Simulation summary

| crystal | symmetry | system | theory | remark | highest phonon wavenumber at q = 0 (without LO–TO splitting) [1/cm] |
|---|---|---|---|---|---|
| LuMoO4Br | P-1 | - | PBEsol | without LO-TO splitting | 944 |
| orthorhombic MoNNa5O4 | Cmcm | - | r²SCAN | has imaginary modes; without LO-TO splitting | 944 |
| Zn2AlO4 | I4/mmm | - | SevenNet-l3i5 (machine-learned potential) | without LO-TO splitting | 777 |
| tetragonal BLaPtRh2 | P4/mmm | - | PET-OMat-S (machine-learned potential) | without LO-TO splitting | 535 |
| monoclinic Pb2STe3Zn2 | Pm | - | PBEsol | without LO-TO splitting | 260 |
| Fe3Co4Ge | P4/mmm | at 8 GPa | SevenNet-l3i5 (machine-learned potential) | without LO-TO splitting | 269 |
| rhombohedral ClH6IO2 | R3m | (0001) biaxial strain, ε∥ = -3%, ε⊥ = 0 | rVV10 | without LO-TO splitting | 2908 |
| Au5Sn | R32 | +0.75% uniaxial strain along [0001] | HSE06 | without LO-TO splitting | 127 |
| hexagonal Ag5Si | P-62m | - | SevenNet-l3i5 (machine-learned potential) | without LO-TO splitting | 153 |
| monoclinic Au2Rb2S4Th | C2/m | - | PBEsol | without LO-TO splitting | 287 |
| NaSe | Cmce | - | r²SCAN | doubtful: it relaxed to a cell whose proportions differ from the given one's by over 8%; without LO-TO splitting | 248 |
| tetragonal At2Cl2Cs2Pb | I4/mmm | - | LDA | without LO-TO splitting | 142 |
| YNi3Au2 | P6/mmm | - | r²SCAN | without LO-TO splitting | 262 |
| tetragonal Ag4Pd4Pt | I4/mmm | +2% axial strain in the [001] direction | PET-OMat-S (machine-learned potential) | without LO-TO splitting | 168 |
| chalcopyrite CdP2Si | - | -1% isotropic strain within the (100) plane | PBEsol | without LO-TO splitting | 483 |
| half-Heusler LaPtBi | F-43m | - | r²SCAN | without LO-TO splitting | 132 |
| hexagonal Co2S6Ta9 | P-62m | - | r²SCAN | has imaginary modes; without LO-TO splitting | 430 |
| orthorhombic ordered AlP0.5Sb0.5 | Pmc2_1 | +1.2% axial strain in the [001] direction | r2SCAN+D3(BJ)-ATM | without LO-TO splitting | 420 |
| rhombohedral Cu3O3TeV | R3m | - | r²SCAN | without LO-TO splitting | 741 |
| cubic InMg7 | Fm-3m | - | PBEsol | without LO-TO splitting | 256 |
| hexagonal AlC2Mo4Ti | P-6m2 | - | MACE-MPA-0 (machine-learned potential) | without LO-TO splitting | 432 |
| rhombohedral ordered Mg0.5Zn0.5O | R-3m | - | r²SCAN | without LO-TO splitting | 557 |
| tetragonal GaI5Na4 | I4/m | - | r²SCAN | without LO-TO splitting | 138 |
| orthorhombic GaInO3 | Cmc2_1 | +0.75% axial strain in the [100] direction | HSE06+D3(BJ) | without LO-TO splitting | 738 |
| K3H2F | Immm | at 1.5 GPa | r²SCAN | without LO-TO splitting | 759 |
| tetragonal ordered Sn0.5Si0.5O2 | I-4 | +3% isotropic strain within the (001) plane | PBEsol | without LO-TO splitting | 941 |
| rhombohedral Ge3Na4O12Zr2 | R-3c | - | r²SCAN | without LO-TO splitting | 929 |
| MnCrGeO6 | P42nm | - | r2SCAN+U | without LO-TO splitting | 809 |
| tetragonal BiSSc | P4/nmm | - | r²SCAN | without LO-TO splitting | 312 |
| rhombohedral AlRhSr2 | R3m | - | LDA | without LO-TO splitting | 344 |
| WMoIrCo | Pmmm | +2.4% biaxial strain in the (001) plane | PBEsol | without LO-TO splitting | 207 |
| monoclinic GeS4Sc2 | C2/m | - | PET-MAD-S 1.6 (machine-learned potential) | without LO-TO splitting | 324 |